Within r2SCAN+rVV10 with HSE06 band edges, P-4m2 AlInP2(100) [zincblende (110)] on Pnma PbBi2S4(001) is found to have a VBO (AlInP2 relative to PbBi2S4) of -0.09 eV.